According to HSE06+D3, NaNbO3 [P212121] has a volume of the unit cell of 227.8 Å³ and a number of atoms in the cell of 20.